{"formula": "rock-salt ZrN", "sg": "Fm-3m", "xc": "PBE", "unit cell volume [Å³]": 96.97, "number of formula units Z": 4}
{"formula": "Ag2 Mg1 Y1", "sg": "Fm-3m, no. 225", "xc": "LAK", "unit cell volume [Å³]": 359.1, "number of atoms in the cell": 16}
{"formula": "In1 Ir1 Nb1", "sg": "P-62m, no. 189", "xc": "MS2", "unit cell volume (9 atoms) [Å³]": 152.4}
{"formula": "Cd3 Fe4 Ga4 Mn1 S16", "sg": "P-42m, no. 111", "xc": "r²SCAN", "unit cell volume [Å³]": 618.2, "number of atoms in the cell": 28}
{"formula": "Ag6Cu", "sg": "R-3m", "xc": "r²SCAN", "unit cell volume (hexagonal axes, 21 atoms) [Å³]": 346.9}
{"formula": "Ag1 Zn1", "sg": "P4/mmm, no. 123", "xc": "PET-MAD-S 1.6 (machine-learned potential)", "unit cell volume (2 atoms) [Å³]": 31.13}
{"formula": "Ga1 Mo1 O4", "sg": "Cmmm, no. 65", "xc": "BEEF-vdW", "unit cell volume [Å³]": 130.4, "number of atoms in the cell": 12, "volume per atom [Å³]": 10.87}
{"formula": "Bi1 Co2 Sb1 Zr2", "sg": "R3m, no. 160", "xc": "PBE", "unit cell volume (hexagonal axes, Z = 3) [Å³]": 350.6}
{"formula": "ordered Cd0.25Hg0.5Zn0.25S", "sg": "Cm, no. 8", "xc": "PBEsol", "unit cell volume [Å³]": 375.9, "number of atoms in the cell": 16, "volume per atom [Å³]": 23.49}
{"formula": "ordered SrHf0.5Ti0.5O3", "sg": "P21/c, no. 14", "xc": "r²SCAN+U", "unit cell volume [Å³]": 256.0, "number of atoms in the cell": 20, "volume per atom [Å³]": 12.80}
{"formula": "Co1 Na2 O8 Re2", "sg": "P-1, no. 2", "xc": "PBE+U", "unit cell volume (13 atoms) [Å³]": 167.0, "volume per atom [Å³]": 12.85}
{"formula": "Al2 As3 Ga1 In1 Sb1", "sg": "P1, no. 1", "xc": "PBEsol", "unit cell volume [Å³]": 408.7, "number of formula units Z": 2, "volume per atom [Å³]": 25.54}